Calculated properties

1. Ge_Si at the Ti5Si3(0001)/Si(111) interface, areal density 1.95 × 10¹⁴ cm⁻²: HSE (remark: another sort of site lies lower; the contact is strongly strained; an idealized interface; the same calculation in r2SCAN failed its lab check) energy relative to the main interface site (in place of Si, in the interior of Si) 0.11 eV, energy relative to the main interface site (in place of Si, in the third atomic layer of Si) 0.08 eV, energy relative to the main interface site (in place of Si, in the second atomic layer of Si) 0.00 eV, energy relative to the main interface site (as an interstitial, in the interface) -0.30 eV, energy relative to the main interface site (in place of Si, in the interior of Ti5Si3) 0.15 eV
2. As_Si at the Er3Si5(0001)/Si(111) interface, areal density 1.3 × 10¹⁴ cm⁻²: r²SCAN (remark: a lone dopant may differ; an idealized interface; this method failed its lab check) energy relative to the main interface site (in place of Si, in the interior of Si) 0.79 eV, energy relative to the main interface site (in place of Si, in the sixth atomic layer of Si) 0.77 eV, energy relative to the main interface site (in place of Si, in the third atomic layer of Si) 0.73 eV, energy relative to the main interface site (in place of Si, in the first atomic layer of Si) 0.20 eV, energy relative to the main interface site (in place of Si, in the second atomic layer of Er3Si5) 0.00 eV, energy relative to the main interface site (in place of Si, in the interior of Er3Si5) -0.57 eV
3. substitutional Al on the Si site at the Ti3SiC2(0001)/4H-SiC(0001) interface, areal density 3.05 × 10¹⁴ cm⁻²: r²SCAN (remark: a lone dopant may differ; an idealized interface; this method failed its lab check on Si and Ge) energy relative to the main interface site (in place of Si, in the interior of 4H-SiC) 0.93 eV, energy relative to the main interface site (in place of Si, in the fifth atomic layer of 4H-SiC) 0.54 eV, energy relative to the main interface site (in place of Si, in the third atomic layer of 4H-SiC) 0.00 eV, energy relative to the main interface site (in place of Si, in the first atomic layer of 4H-SiC) 0.22 eV, energy relative to the main interface site (in place of Si, in the interior of Ti3SiC2) -0.12 eV